Calculated properties

| Compound | Space group | System | Functional | Remark | Formation energy with Fermi level in mid gap [eV] |
|---|---|---|---|---|---|
| stannite Cu2ZnSiS4 | I-42m | Cu vacancy, in the growth that favours it most | r2SCAN with HSE06 band edges | - | -0.20 |
| Mg6SeS5 | C2/m | Se vacancy, in the growth that favours it most | r2SCAN with HSE06 band edges | - | 0.30 |
| Sr6Y2Ga4O15 | C2 | Si on Ga's site, site 4c at 0.01 0.51 0.23, in the growth that favours it most | r2SCAN with HSE06 band edges | further charges may be stable | -0.56 |
| orthorhombic Bi3GaS6 | Cmc2_1 | sulfur self-interstitial (S_i), growth conditions giving the lowest defect formation energy | r2SCAN+rVV10 with HSE06 band edges | further charges may be stable | 0.87 |
| Ba2MgBi2 | Cmc21 | La on Ba's site, site 4a at 0 0.03 0, in the growth that favours it most | r2SCAN+rVV10 with HSE06 band edges | further charges may be stable | -0.06 |
| cubic ordered Cd0.25Zn0.75Te | P-43m | vacant zinc site (VZn), growth conditions giving the lowest defect formation energy | r2SCAN+rVV10 with HSE06 band edges | further charges may be stable | 0.53 |
| kyanite (Al2SiO5) | P-1 | B on Si's site, site 2i at 0.21 0.7 0.07, in the growth that favours it most | r2SCAN with HSE06 band edges | further charges may be stable | 0.50 |
| monoclinic ordered Cd0.5Zn0.5Se | Cm | indium atom occupying a cadmium lattice site (InCd), 2a position (0, 0, 0), optimal growth conditions for forming this defect | r2SCAN+rVV10 with HSE06 band edges | - | -0.23 |
| trigonal Mg2In2Se5 | P-3m1 | magnesium antisite on the indium site (MgIn), growth conditions giving the lowest defect formation energy | r2SCAN+rVV10 with HSE06 band edges | - | 0.34 |
| orthorhombic AsS | Pbcn | hydrogen at an interstitial site (H_i), growth conditions giving the lowest defect formation energy | r2SCAN+rVV10 with HSE06 band edges | - | 1.27 |
| monoclinic Cu2P7 | C2/m | vacant copper site (VCu), Wyckoff position 4i (0.38, 0, 0.21), at the chemical potential limit that most favours the defect | r2SCAN with HSE06 band edges | - | 0.45 |
| orthorhombic Na3AgO2 | Ibam | vacant silver site (VAg), growth conditions giving the lowest defect formation energy | r2SCAN with HSE06 band edges | further charges may be stable | 0.70 |
| Mg2Mo3O8 | P63mc | Mo vacancy, in the growth that favours it most | r2SCAN with HSE06 band edges | - | 2.27 |
| monoclinic K2AgAs3Se6 | P2_1/c | fluorine atom occupying a selenium lattice site (FSe), Wyckoff site 4e at 0.09, 0.22, 0.06, growth conditions giving the lowest defect formation energy | r2SCAN+rVV10 with HSE06 band edges | - | 1.48 |
| orthorhombic CuP2Se | Pbca | sulfur atom occupying a selenium lattice site (SSe), growth conditions giving the lowest defect formation energy | r2SCAN+rVV10 with HSE06 band edges | - | 0.21 |
| tetragonal LiScO2 | I4_1/amd | praseodymium atom occupying a lithium lattice site (PrLi), growth conditions giving the lowest defect formation energy | r2SCAN with HSE06 band edges | - | -0.30 |